DFT results

Si substituting for As (site 2 of 2) in In4P2AsSb (space group Cm) (1 in 4) was studied in DFT (LDA) (remark: doubtful: it includes the strain energy of another functional's geometry), where its substitution energy E_sub equals 1.35 eV.
Within DFT-r2SCAN, GaLaSrGe (space group Amm2, no. 38) is found to have a principal EFG component Vzz at the Ge site of -6.26 ×10²¹ V/m², a germanium electric field gradient (EFG) asymmetry parameter of 0.34, a magnitude of the Ge quadrupole coupling constant of 29.7 MHz and a maximum germanium nuclear quadrupole resonance (NQR) frequency of 4.90 MHz.
Hf₂Ba₃O₇ (space group I4/mmm, no. 139) was studied in DFT-HSE06, where its theoretical Eg^dir equals 5.28 eV, its volumetric mass density equals 7.72 g/cm3 and its energy relative to competing phases equals -1 meV/atom.
Within DFT-r2SCAN, In₂Co₃Nb (space group P4/mmm, no. 123) is found to have a G of 66.9 GPa, an elastic modulus of 171 GPa, a Poisson's ratio ν of 0.28, a volumetric mass density of 9.13 g/cm3, a bulk modulus B of 131 GPa and an elastic anisotropy (universal index) of 0.72.
The point defect Cu(Mg) in Zn₂MgO₃ (space group C222₁, no. 20) (1 in every 8 substituted) was studied in DFT-r2SCAN, where its net μ_spin per cell equals 1 Bohr magnetons and its highest spin magnetic moment among all atomic sites equals 0.664 Bohr magnetons.
Within DFT (LDA), NiCoAs (space group Pnma, no. 62) (remark: doubtful: it includes the strain energy of another functional's geometry) is found to have an E_f of -0.25 eV per atom.
olivine-type Al₂MgS₄ was studied in BSE on r2SCAN, where its X-ray linear dichroism (XLD) at the sulfur K edge equals 0.10 Mb and its energy of the first S K-edge peak below the conduction band minimum (BSE) equals -2.8 eV.
Hf3ZrO8 (space group P-42m) was studied in DFT-PBEsol, where its low-frequency dielectric constant equals 72.0.
IrNb₅ (space group P2/m, no. 10) was studied in DFT-HSE06, where its electronic density of states near the Fermi level (within about 0.4 eV) equals 0.604 states/eV per atom.
Within DFT-r2SCAN, WNi14Al (space group P4/mmm) is found to have a magnetization of 0.39 T.
Within DFT-r2SCAN, LiHgAl3Si3O12 (space group P-1) is found to have an incompressibility of 117 GPa.
GaAs0.6875Sb0.3125/Al0.5625Ga0.4375As0.6875Sb0.3125 on GaAs(001) was studied in HSE06 with spin–orbit coupling, where its CBM of Al₀.₅₆₂₅Ga₀.₄₃₇₅As₀.₆₈₇₅Sb₀.₃₁₂₅ relative to GaAs₀.₆₈₇₅Sb₀.₃₁₂₅ equals 0.186 eV, its VBM of GaAs₀.₆₈₇₅Sb₀.₃₁₂₅ relative to Al₀.₅₆₂₅Ga₀.₄₃₇₅As₀.₆₈₇₅Sb₀.₃₁₂₅ equals 0.256 eV, its theoretical band gap Eg of GaAs₀.₆₈₇₅Sb₀.₃₁₂₅ equals 0.909 eV and its theoretical band gap Eg of Al₀.₅₆₂₅Ga₀.₄₃₇₅As₀.₆₈₇₅Sb₀.₃₁₂₅ equals 1.35 eV.
TiAgPS₅ (space group P1̄, no. 2) was studied in r2SCAN+rVV10, where its elastic constant C44 equals 8.6 GPa, its elastic constant C55 equals 12.2 GPa, its elastic constant C66 equals 6.1 GPa, its elastic constant C14 equals 1.9 GPa, its elastic constant C15 equals 0.5 GPa and its elastic constant C16 equals 0.2 GPa.
Mg₃GeO (space group Imma, no. 74) was studied in MACE-MPA-0 (machine-learned potential) (remark: doubtful), where its E_f equals -1.12 eV per atom.
Ca₂GeS₄ (space group Ama2, no. 40) was studied in r2SCAN shifted to the HSE06 gap, where its long-wavelength index of refraction equals 2.24, its optical dielectric constant equals 5.00, its RI at 589 nm equals 2.33, its long-wavelength refractive-index anisotropy equals 0.055, its Δn(589 nm) equals 0.061 and its constringence equals 19.
Within r2SCAN with HSE06 band edges, Ge on N's site in orthorhombic MgGeN2 (space group Pna21) (site 4a at 0.1 0.14 0.41) (remark: further charges may be stable) is found to have a no. of unpaired e⁻ (charge +3) of 0.00, a no. of unpaired e⁻ (charge +2) of 1, a no. of unpaired e⁻ (charge 0) of 1 and a no. of unpaired e⁻ (charge -1) of 0.00.